First-principles data

Within r2SCAN, IrCu$_3$ (space group R$\bar{3}$m) is found to have a magnetic moment per formula unit of 0.00 μB. Within r2SCAN, Mg3BiSb (space group P3m1) is found to have a net moment per formula unit of 0.00 μB. Within BEEF-vdW, Fe$_6$IrPtAl$_8$ (space group I4/mmm) (remark: doubtful; another spin order may be lower) is found to have a total magnetic moment per formula unit of 2.66 μB. Within r2SCAN, MgAg$_5$ (space group P$\bar{6}$2m) is found to have a magnetic moment of 0.00 μB/formula unit. YCo$_3$Ni$_2$ (space group P6/mmm) was studied in r2SCAN, where its net magnetic moment equals 5.81 μB per formula unit. Within r²SCAN+U, CsMoF3 (space group I4/mcm) is found to have a total magnetic moment of 0.00 μB per formula unit. Within r²SCAN+U, FeVSbO$_6$ (space group P4$_2$nm) is found to have a total magnetic moment of 0.00 μB per formula unit. ScNi$_4$Co (space group F$\bar{4}$3m) was studied in r2SCAN, where its M$_{tot}$ per f.u. equals 3.29 μB. Fe2Co4InGa (space group P4/mmm) was studied in PBEsol (remark: another spin order may be lower), where its total spin moment per formula unit equals 10.12 μB. V$_5$O$_8$(PO$_4$)$_3$ (space group P4/n) was studied in r2SCAN, where its net moment equals 0.00 μB/formula unit. sodium metathioantimonite (space group R$\bar{3}$m) was studied in r²SCAN+rVV10, where its net magnetic moment equals 0.00 μB per formula unit. Y4Mg3 (space group P6/mmm) was studied in r2SCAN, where its M$_{tot}$ per f.u. equals 0.00 μB. Within r2SCAN, L12 Mg$_3$In is found to have a net moment of 0.00 μB/formula unit. Within r²SCAN+rVV10, Ag$_2$BaZrS$_4$ (space group I$\bar{4}$2m) is found to have a magnetic moment of 0.00 μB per formula unit. monoclinic UC2Te (space group C2/m, No. 12) was studied in r2SCAN, where its net moment equals 0.00 μB/formula unit. Tl2Cu3O4 (space group C2/m) was studied in r²SCAN+rVV10, where its total spin moment per formula unit equals 0.00 μB. MnAgCuAl (space group F$\bar{4}$3m) was studied in LDA (remark: another spin order may be lower), where its total moment μ$_{tot}$ equals 3.54 μB per formula unit. Within r²SCAN+rVV10, yttrium oxide fluoride (space group R$\bar{3}$m) is found to have a total spin moment of 0.00 μB/formula unit. Within r2SCAN, Na4Ba3Ge2N6 (space group C2/m) is found to have a total magnetic moment per formula unit of 0.00 μB. NbCr$_2$C$_2$ (space group Cmcm) was studied in r2SCAN, where its total magnetic moment equals 0.00 μB/formula unit. Within HSE06, HgAl2CrF8 (space group Cmmm) is found to have a total magnetic moment of 0.00 μB per formula unit. Within LDA, VSnS$_4$ (space group P$\bar{3}$m1) (remark: another spin order may be lower) is found to have a total magnetic moment per formula unit of 1.04 μB. La$_3$RhSe$_2$ (space group C2/m) was studied in r2SCAN, where its total magnetic moment equals 0.00 μB/formula unit. Within r2SCAN, MgNi$_3$Fe$_5$Cr$_3$O$_{16}$ (space group R3m) is found to have a total magnetic moment of 0.00 μB per formula unit.